AgScS2 (space group P-3m1), P-for-S substitution / r²SCAN with HSE06 band edges / unpaired electrons (charge +2): 3 / unpaired electrons (charge +1): 2 / unpaired electrons (charge 0): 1 / unpaired electrons (charge -1): 0.00
Sb4Se3S3 (space group Pmc21), Ni-for-Sb substitution, site 2b, x/a = 0.5, y/b = 0.42, z/c = 0.94 / r²SCAN+rVV10 with HSE06 band edges / zero phonon line (electron capture at charge +1): 0.85 eV / relaxation energy (electron capture at charge +1): 0.88 eV / mean phonon energy (electron capture at charge +1): 16 meV / lower bound on the Huang Rhys factor (electron capture at charge +1): 54.5 / classical barrier to nonradiative capture (electron capture at charge +1): 0.00 eV
Cu4Al3 (space group R-3) / r²SCAN / calculated band gap: 0.00 eV [measured: Cu4Al3 (monoclinic): band gap 0 eV (metallic, no gap)]
La2Ag2Sn (space group P4/mbm) / r²SCAN / reflectance (450 nm): 49 % / reflectance (550 nm): 52 % / reflectance (633 nm): 53 % / reflectance (650 nm): 54 %